{"compound": "B2 NiAl", "system": "300 K", "method": "r2SCAN", "median free path (heat carriers) [nm]": 41, "median speed (heat carriers) [km/s]": 3.8, "median lifetime (heat carriers) [ps]": 11}
{"compound": "TlAt(001)", "space_group": "Fm-3m", "system": "film thickness 14.0 Å", "method": "HSE06", "calculated smallest direct gap [eV]": 2.624}
{"compound": "BaSnO3 (100) covered by Cu3TaTe4 (100)", "method": "r2SCAN+rVV10", "shortest distance across [Å]": 1.89}
{"compound": "Sb4S3", "space_group": "R-3m", "method": "r2SCAN+D4", "density [g/cm³]": 5.19, "energy above competing phases [meV/atom]": 78, "states at Fermi level [per eV per atom]": 0.03}
{"compound": "MoSi2 (101) on AlNbO4 (001)", "method": "r2SCAN+rVV10 with HSE06 band edges", "remark": "this method failed a lab check: a barrier's change between two metals on one substrate", "electron barrier [eV]": 0.584, "hole barrier [eV]": 4.53}
{"compound": "Zr6CoAs2(10-10)", "space_group": "P-62m", "system": "Zr termination above As", "method": "r2SCAN", "surface energy [J/m²]": 1.6}
{"compound": "Ru2NiCu5", "space_group": "P3m1", "method": "r2SCAN", "elastic constant C33 [GPa]": 326.4, "elastic constant C44 [GPa]": 58.06, "Poisson's ratio (Hill average)": 0.343, "longitudinal speed of sound in a polycrystal [km/s]": 5.449, "transverse speed of sound in a polycrystal [km/s]": 2.662, "elastic Debye temperature [K]": 388.0}
{"compound": "C16H24Cl6N2Pt", "space_group": "P-1", "method": "r2SCAN+rVV10", "cohesive energy with spin-orbit coupling [eV/atom]": 4.40}